Within r²SCAN, Sc5Al4 [P63/mcm] is found to have a plasma frequency anisotropy ωp,mid/ωp,max along the principal axes of 0.57, an α_sol (flat surface) of 41 %, a visible light transmittance of a film 10 nm thick of 35 %, a −ε′/ε″ (633 nm) of 0.47, a reflectance at 633 nm of 59 % and a polarization contrast in reflectance at 633 nm of 8 points.
Within r²SCAN, La4Ni3O10 [I4/mmm] is found to have a plasma frequency anisotropy ωp,mid/ωp,max along the principal axes of 1, an α_sol (flat surface) of 75 %, a visible light transmittance of a film 10 nm thick of 71 %, a −ε′/ε″ (633 nm) of 0.00, a reflectance at 633 nm of 13 % and a polarization contrast in reflectance at 633 nm of 10 points.
Within r²SCAN, tetragonal NdPd2Sn2 [P4/nmm, #129] is found to have a plasma frequency anisotropy ωp,mid/ωp,max along the principal axes of 1, an α_sol (flat surface) of 41 %, a visible light transmittance of a film 10 nm thick of 41 %, a −ε′/ε″ (633 nm) of 0.52, a reflectance at 633 nm of 56 % and a polarization contrast in reflectance at 633 nm of 11 points.